- Ca3Ni4Si4 (Immm), gap: HSE06: PBEsol, with independent particles thickness giving an optical density (OD) of 3 at a wavelength of 193 nm 64 nm, n (film, λ = 193 nm) 1.64, imaginary refractive index k of the film at 193 nm 1.68